{"compound": "Y₃Ir₂AuZn₃", "space_group": "P6̄2m, No. 189", "method": "DFT-r2SCAN", "principal component of the electric field gradient at the yttrium site [×10²¹ V/m²]": 3.64, "Y quadrupolar asymmetry parameter ηQ": 0.87, "principal component of the electric field gradient at the zinc site [×10²¹ V/m²]": 1.49, "Zn quadrupolar asymmetry parameter ηQ": 0.36, "Zn quadrupolar coupling constant CQ (absolute value) [MHz]": 4.38, "max. NQR freq. (Zn) [MHz]": 1.28}
{"compound": "VNi₄Ru", "space_group": "Cmcm, No. 63", "method": "DFT-r2SCAN", "principal component of the electric field gradient at the vanadium site [×10²¹ V/m²]": -0.62, "V quadrupolar asymmetry parameter ηQ": 0.30, "V quadrupolar coupling constant CQ (absolute value) [MHz]": 0.780, "max. NQR freq. (V) [MHz]": 0.166, "principal component of the electric field gradient at the ruthenium site [×10²¹ V/m²]": 3.82, "Ru quadrupolar asymmetry parameter ηQ": 0.19}
{"compound": "Ag₆AuSb", "space_group": "P1̄, No. 2", "method": "DFT-r2SCAN", "principal component of the electric field gradient at the antimony site [×10²¹ V/m²]": -1.64, "Sb quadrupolar asymmetry parameter ηQ": 0.19, "Sb quadrupolar coupling constant CQ (absolute value) [MHz]": 21.5, "max. NQR freq. (Sb) [MHz]": 6.40}
{"compound": "FrAlH₂", "space_group": "Cmcm, No. 63", "method": "DFT-r2SCAN", "principal component of the electric field gradient at the hydrogen site [×10²¹ V/m²]": 0.80, "H quadrupolar asymmetry parameter ηQ": 0.03, "H quadrupolar coupling constant CQ (absolute value) [MHz]": 0.055, "max. NQR freq. (H) [MHz]": 0.042}
{"compound": "C₁₄H₂₆Cl₄Hg₂N₂O₄P₂S₂", "space_group": "P1̄, No. 2", "method": "r2SCAN+rVV10", "principal component of the electric field gradient at the sulfur site [×10²¹ V/m²]": -16.4, "S quadrupolar asymmetry parameter ηQ": 0.82, "S quadrupolar coupling constant CQ (absolute value) [MHz]": 27.6, "max. NQR freq. (S) [MHz]": 15.3}
{"compound": "ScNb5", "space_group": "Cmmm", "method": "DFT-r2SCAN", "principal component of the electric field gradient at the scandium site [×10²¹ V/m²]": 1.25, "Sc quadrupolar asymmetry parameter ηQ": 0.44, "Sc quadrupolar coupling constant CQ (absolute value) [MHz]": 6.64, "max. NQR freq. (Sc) [MHz]": 1.39}
{"compound": "V₆FeRh", "space_group": "Cmmm, No. 65", "method": "DFT-r2SCAN", "principal component of the electric field gradient at the iron site [×10²¹ V/m²]": 3.91, "Fe quadrupolar asymmetry parameter ηQ": 0.18, "principal component of the electric field gradient at the rhodium site [×10²¹ V/m²]": 8.06, "Rh quadrupolar asymmetry parameter ηQ": 0.12}
{"compound": "K₂CeW₃O₁₂", "space_group": "R3̄m, No. 166", "method": "DFT-r2SCAN", "principal component of the electric field gradient at the potassium site [×10²¹ V/m²]": 0.50, "K quadrupolar asymmetry parameter ηQ": 0.00, "K quadrupolar coupling constant CQ (absolute value) [MHz]": 0.732, "max. NQR freq. (K) [MHz]": 0.366, "principal component of the electric field gradient at the cerium site [×10²¹ V/m²]": 4.41, "Ce quadrupolar asymmetry parameter ηQ": 0.00}
{"compound": "K₂AuAsI₆", "space_group": "R3, No. 146", "method": "r2SCAN+rVV10", "principal component of the electric field gradient at the arsenic site [×10²¹ V/m²]": -1.96, "As quadrupolar asymmetry parameter ηQ": 0.00, "As quadrupolar coupling constant CQ (absolute value) [MHz]": 14.7, "max. NQR freq. (As) [MHz]": 7.37}
{"compound": "C₁₇H₁₁LaO₁₁", "space_group": "P1̄, No. 2", "method": "r2SCAN+rVV10", "principal component of the electric field gradient at the lanthanum site [×10²¹ V/m²]": 8.71, "La quadrupolar asymmetry parameter ηQ": 0.74, "La quadrupolar coupling constant CQ (absolute value) [MHz]": 43.4, "max. NQR freq. (La) [MHz]": 8.76}
{"compound": "Ti₄CuC₂S", "space_group": "P6̄m2, No. 187", "method": "DFT-r2SCAN", "principal component of the electric field gradient at the sulfur site [×10²¹ V/m²]": 2.68, "S quadrupolar asymmetry parameter ηQ": 0.00, "S quadrupolar coupling constant CQ (absolute value) [MHz]": 4.50, "max. NQR freq. (S) [MHz]": 2.25}
{"compound": "Ca3Ag7Al2", "space_group": "R-3m", "method": "DFT-r2SCAN", "principal component of the electric field gradient at the aluminum site [×10²¹ V/m²]": -1.37, "Al quadrupolar asymmetry parameter ηQ": 0.00, "Al quadrupolar coupling constant CQ (absolute value) [MHz]": 4.85, "max. NQR freq. (Al) [MHz]": 1.46}
{"compound": "Hf₃CoIrCuAl₃", "space_group": "P6̄, No. 174", "method": "DFT-r2SCAN", "principal component of the electric field gradient at the aluminum site [×10²¹ V/m²]": 1.65, "Al quadrupolar asymmetry parameter ηQ": 0.85, "Al quadrupolar coupling constant CQ (absolute value) [MHz]": 5.83, "max. NQR freq. (Al) [MHz]": 1.58}
{"compound": "CdC₄O₄·2H₂O", "space_group": "P2₁/c, No. 14", "method": "r2SCAN+rVV10", "principal component of the electric field gradient at the cadmium site [×10²¹ V/m²]": 7.72, "Cd quadrupolar asymmetry parameter ηQ": 0.28}
{"compound": "Bi₂CuNbO₆", "space_group": "P2₁/c, No. 14", "method": "DFT-r2SCAN", "principal component of the electric field gradient at the bismuth site [×10²¹ V/m²]": -40.6, "Bi quadrupolar asymmetry parameter ηQ": 0.29, "Bi quadrupolar coupling constant CQ (absolute value) [MHz]": 414, "max. NQR freq. (Bi) [MHz]": 68.5, "principal component of the electric field gradient at the copper site [×10²¹ V/m²]": 11.7, "Cu quadrupolar asymmetry parameter ηQ": 0.38}
{"compound": "vulcanite CuTe", "space_group": "Pmmn, No. 59", "method": "r2SCAN+rVV10", "principal component of the electric field gradient at the copper site [×10²¹ V/m²]": -1.86, "Cu quadrupolar asymmetry parameter ηQ": 0.10, "Cu quadrupolar coupling constant CQ (absolute value) [MHz]": 9.91, "max. NQR freq. (Cu) [MHz]": 4.96, "principal component of the electric field gradient at the tellurium site [×10²¹ V/m²]": 30.4, "Te quadrupolar asymmetry parameter ηQ": 0.09}
{"compound": "CaCuGa6", "space_group": "P4/mmm", "method": "DFT-r2SCAN", "principal component of the electric field gradient at the calcium site [×10²¹ V/m²]": 0.72, "Ca quadrupolar asymmetry parameter ηQ": 0.00, "Ca quadrupolar coupling constant CQ (absolute value) [MHz]": 0.706, "max. NQR freq. (Ca) [MHz]": 0.151, "principal component of the electric field gradient at the copper site [×10²¹ V/m²]": 1.10, "Cu quadrupolar asymmetry parameter ηQ": 0.00}
{"compound": "Ba₈Sb", "space_group": "I4/mmm, No. 139", "method": "DFT-r2SCAN", "principal component of the electric field gradient at the antimony site [×10²¹ V/m²]": -15.0, "Sb quadrupolar asymmetry parameter ηQ": 0.07, "Sb quadrupolar coupling constant CQ (absolute value) [MHz]": 197, "max. NQR freq. (Sb) [MHz]": 59.1}
{"compound": "Al(SeO₄)F", "space_group": "C2/c, No. 15", "method": "DFT-r2SCAN", "principal component of the electric field gradient at the aluminum site [×10²¹ V/m²]": -0.74, "Al quadrupolar asymmetry parameter ηQ": 0.39, "Al quadrupolar coupling constant CQ (absolute value) [MHz]": 2.64, "max. NQR freq. (Al) [MHz]": 0.769, "principal component of the electric field gradient at the selenium site [×10²¹ V/m²]": 1.59, "Se quadrupolar asymmetry parameter ηQ": 0.65}
{"compound": "ferberite (FeWO₄)", "method": "r2SCAN+U", "principal component of the electric field gradient at the iron site [×10²¹ V/m²]": 19.0, "Fe quadrupolar asymmetry parameter ηQ": 0.04, "principal component of the electric field gradient at the tungsten site [×10²¹ V/m²]": 17.9, "W quadrupolar asymmetry parameter ηQ": 0.53}
{"compound": "PdAu₂Sn₂Sb₂", "space_group": "C2/m, No. 12", "method": "DFT-r2SCAN", "principal component of the electric field gradient at the antimony site [×10²¹ V/m²]": 9.30, "Sb quadrupolar asymmetry parameter ηQ": 0.11, "Sb quadrupolar coupling constant CQ (absolute value) [MHz]": 122, "max. NQR freq. (Sb) [MHz]": 36.5}
{"compound": "Sr₂Ni₂GeN", "space_group": "Immm, No. 71", "method": "DFT-r2SCAN", "principal component of the electric field gradient at the strontium site [×10²¹ V/m²]": 6.88, "Sr quadrupolar asymmetry parameter ηQ": 0.36, "Sr quadrupolar coupling constant CQ (absolute value) [MHz]": 50.7, "max. NQR freq. (Sr) [MHz]": 8.37, "principal component of the electric field gradient at the nickel site [×10²¹ V/m²]": -2.28, "Ni quadrupolar asymmetry parameter ηQ": 0.58}
{"compound": "LaScMnGe₂", "space_group": "I4̄m2, No. 119", "method": "DFT-r2SCAN", "principal component of the electric field gradient at the germanium site [×10²¹ V/m²]": 10.7, "Ge quadrupolar asymmetry parameter ηQ": 0.92, "Ge quadrupolar coupling constant CQ (absolute value) [MHz]": 50.8, "max. NQR freq. (Ge) [MHz]": 7.85}
{"compound": "NaInBr4", "space_group": "P212121", "method": "r2SCAN+rVV10", "principal component of the electric field gradient at the sodium site [×10²¹ V/m²]": -0.43, "Na quadrupolar asymmetry parameter ηQ": 0.31, "Na quadrupolar coupling constant CQ (absolute value) [MHz]": 1.08, "max. NQR freq. (Na) [MHz]": 0.547, "principal component of the electric field gradient at the indium site [×10²¹ V/m²]": 2.70, "In quadrupolar asymmetry parameter ηQ": 0.76}